compound; symmetry; system; functional; electron effective mass m* [m_e]; measured
PtFr₂S₂; Immm, orthorhombic; -; r2SCAN+rVV10; 1.20; -
Ce₂K₂S₅; Cmce, orthorhombic; -; r2SCAN+rVV10; 19.00; -
HoErGeBr2; P3m1; -; r2SCAN+rVV10; 0.30; -
Zr₂LaKO₆; P4/mmm, tetragonal; -; DFT-r2SCAN; 0.60; -
SnAl₂BaO₆; R-3, rhombohedral; -; DFT-HSE06; 0.46; -
Cu₂SrO₂; I4₁/amd, tetragonal; -; GLLB-SC; 1.07; -
CSe₂; Pnma, orthorhombic; -; HSE06+D3; 1.33; -
CsK2PuO5; Immm; -; DFT-r2SCAN; 5.40; -
MgCN2; R-3m; -; HSE06 with spin-orbit coupling where it matters, over all directions; 0.88; -
Al₂InAs₂Sb; Cm, monoclinic; -; r2SCAN+SOC; 0.09; -
ordered Hg₀.₂Mg₀.₄Zn₀.₄S₀.₂Te₀.₈; P1, triclinic; -; DFT-r2SCAN; 0.14; -
36H-SiC; -; under uniaxial strain of +4.5% in the [0001] direction, other dimensions fixed; r2SCAN+D4; 0.57; unstrained SiC (alpha, wurtzite, P63mc): electron mass 0.6 m_e (300 K)
MgAgAsO₄; I-4, tetragonal; -; DFT-r2SCAN; 0.44; -
SrSbS2F; P4/nmm; -; r2SCAN+rVV10; 0.13; -
IrTlNa₂F₈; Cmmm, orthorhombic; -; DFT-r2SCAN; 1.80; -
K₃BS₃O₁₂; Ibca, orthorhombic; -; DFT-r2SCAN; 0.62; -